{"compound": "ZnPt6Sb", "space_group": "Fm-3m, no. 225", "method": "DFT (r2SCAN)", "energy above hull [meV/atom]": 39, "cohesive energy [eV/atom]": 5.05, "states at Fermi level [per eV per atom]": 0.60, "unenhanced Sommerfeld coefficient [mJ/(mol K²)]": 11.28, "density [g/cm³]": 18.02, "formation energy with spin-orbit coupling [eV/atom]": -0.257}
{"compound": "Pt8Ti2Si", "space_group": "Immm, no. 71", "method": "DFT (r2SCAN)", "energy above hull [meV/atom]": 97, "cohesive energy [eV/atom]": 6.22, "states at Fermi level [per eV per atom]": 0.23, "unenhanced Sommerfeld coefficient [mJ/(mol K²)]": 6.1, "density [g/cm³]": 16.66, "formation energy with spin-orbit coupling [eV/atom]": -0.779}
{"compound": "Sn2PdRhSr", "space_group": "P4/nmm, no. 129", "method": "DFT (r2SCAN)", "energy above hull [meV/atom]": 0.0, "cohesive energy [eV/atom]": 4.30, "states at Fermi level [per eV per atom]": 0.39, "unenhanced Sommerfeld coefficient [mJ/(mol K²)]": 4.60, "density [g/cm³]": 7.84, "formation energy with spin-orbit coupling [eV/atom]": -0.721}
{"compound": "Ga3Zr2Hf3", "space_group": "P6_3/mcm, no. 193", "method": "DFT (r2SCAN)", "energy above hull [meV/atom]": 20, "cohesive energy [eV/atom]": 5.40, "states at Fermi level [per eV per atom]": 0.61, "unenhanced Sommerfeld coefficient [mJ/(mol K²)]": 11.44, "density [g/cm³]": 9.69, "formation energy with spin-orbit coupling [eV/atom]": -0.528}